Calculated properties

With r2SCAN+rVV10, we obtain for SrInBr2Cl [P2_1/m] an electron occupation of the 5s subshell per indium atom of 1.9, a mean energy of the filled indium 5s states measured from the valence band edge of -2.17 eV, an electron occupation of the 5p subshell per indium atom of 0.8, an electron occupation of the 4p subshell per bromine atom of 5.6, a mean energy of the filled bromine 4p states measured from the valence band edge of -2.08 eV and an electron occupation of the 3p subshell per chlorine atom of 5.8. Calculations on the interface of β-Ga2O3 with β-Ga0.5Al1.5O3 (substrate: β-Al1.25In0.25Ga0.5O3(−201)) with a dielectric-dependent hybrid+SOC (remark: this method failed a lab check: barrier for holes) yield a valence band discontinuity ΔEv (positive if higher in β-Ga2O3) of 0.390 eV. Calculations on the (231) surface of Pt11Ge6 [Amm2] with r2SCAN yield a surface energy of 1.25 J/m2. With PBEsol0, we obtain for ZnGa2ZrN4 [I-4] a calculated smallest direct gap of 4.843 eV, a shear modulus (VRH average) of 70.08 GPa, an E_VRH of 186.6 GPa, a C11 of 251.9 GPa, a C12 of 156.5 GPa and a C13 of 156.9 GPa. Calculations on CB electrons in monoclinic Mg2NiH4 with HSE06+SOC yield a maximum PF/τ at 600 K with a Seebeck coefficient of at least 100 μV/K in magnitude of 31 ×10¹⁰ W/(m K² s). Calculations on SrMg2Bi2 [P-3m1] with r2SCAN+rVV10 shifted to the HSE06 gap yield a refractive index extrapolated to infinite wavelength of 3.26, a clamped-ion dielectric permittivity ε(∞) of 10.7, a n(589 nm) of 4.10, a long-wavelength birefringence of 0.033, an optical birefringence at 589 nm of 0.014 and an optical absorption edge at 1 μm⁻¹ (direct transitions only) of 1.22 eV. Calculations on GdFeO3-type BaZrS3 with r2SCAN+SOC (remark: The undoped crystal's own electrons and holes change the coefficient by 10 μV/K or more up to 10¹⁸ per cm³ at 900 K, and the second set's often at heavier doping and lower temperature too. Those values hang on the gap, and on giving electrons and holes the same relaxation time. r2SCAN usually makes a gap too narrow. HSE06 gives these bands a gap of 1.75 eV) yield an undoped thermopower at 900 K with ∇T along a of -596 μV K⁻¹, an undoped thermopower at 900 K with ∇T along b of -628 μV K⁻¹ and a Seebeck coefficient Sc of the undoped material at 900 K of -586 μV K⁻¹. With r2SCAN, we obtain for La14ScMg [P4/mmm] a 11 component of the elastic stiffness tensor in Voigt notation of 48.3 GPa, a 12 component of the elastic stiffness tensor in Voigt notation of 9.9 GPa, a 13 component of the elastic stiffness tensor in Voigt notation of 19.2 GPa, a 33 component of the elastic stiffness tensor in Voigt notation of 34.3 GPa, a 44 component of the elastic stiffness tensor in Voigt notation of 22.2 GPa and a 66 component of the elastic stiffness tensor in Voigt notation of 9.8 GPa. Calculations on BaSrHgAs2 [Cmc2_1] with r2SCAN+rVV10 yield an electron occupation of the 5p subshell per barium atom of 6.0, a mean energy of the filled barium 5p states measured from the valence band edge of -13.48 eV, an electron occupation of the 5d subshell per mercury atom of 9.9, a mean energy of the filled mercury 5d states measured from the valence band edge of -7.22 eV, an electron occupation of the 4s subshell per arsenic atom of 1.8 and a mean energy of the filled arsenic 4s states measured from the valence band edge of -10.06 eV. Calculations on Ru2O5 [C2/m] (temperature: 600 K) with r2SCAN yield a median heat-carrier MFP of 41 nm, a median group velocity of heat-carrying phonons of 3.1 km/s and a median relaxation time of heat-carrying phonons of 10 ps. Calculations on BeP2 [P21/c] (at 2.5 GPa) with HSE06 yield a calculated electronic band gap of 1.73 eV. Calculations on Ge2SiS6 [Ibam] with HSE06 yield a calculated minimum direct band gap of 2.97 eV and a calculated band gap including spin-orbit coupling of 2.73 eV.